Within optB86b-vdW, KSbSe2 (No. 2) is found to have a theoretical Eg (direct) of 1.34 eV.
Within HSE06, RbInTe (No. 63) is found to have a theoretical Eg (direct) of 0.25 eV, a bandgap calculated with spin–orbit coupling (SOC) of 0.18 eV and a theoretical Eg^dir (with SOC) of 0.22 eV.
Within HSE06, NaYW2O8 (No. 82) is found to have a theoretical Eg (direct) of 5.47 eV, a bandgap calculated with spin–orbit coupling (SOC) of 5.38 eV and a theoretical Eg^dir (with SOC) of 5.43 eV.
Within r2SCAN+U, Cs3Li2PuBr8 (No. 164) is found to have a theoretical Eg (direct) of 1.82 eV and a bandgap calculated with spin–orbit coupling (SOC) of 1.81 eV.
Within HSE06, RbAg2InBr6 (No. 146) is found to have a theoretical Eg (direct) of 2.38 eV and a bandgap calculated with spin–orbit coupling (SOC) of 2.29 eV.
Within HSE06, Bi2MoSbO8 (No. 65) is found to have a theoretical Eg (direct) of 2.14 eV.
PuB4O8 (No. 15) was studied in HSE06, where its theoretical Eg (direct) equals 3.02 eV.
C2H7BaO8P (P21/c) was studied in HSE06, where its theoretical Eg (direct) equals 6.90 eV and its bandgap calculated with spin–orbit coupling (SOC) equals 6.81 eV.
crednerite (CuMnO2) (on the r2SCAN+U structure) was studied in CAM-B3LYP, where its theoretical Eg (direct) equals 5.54 eV.
Within HSE06, BaTcO4 (No. 88) is found to have a theoretical Eg (direct) of 1.86 eV.
Within r2SCAN, BaPbGa4O8 (Imm2) is found to have a theoretical Eg (direct) of 4.09 eV and a bandgap calculated with spin–orbit coupling (SOC) of 3.75 eV.
ZnTaO3 (No. 2) was studied in HSEsol, where its theoretical Eg (direct) equals 2.86 eV, its density equals 7.26 g cm⁻³ and its decomposition energy (negative if stable) equals 139 meV/atom.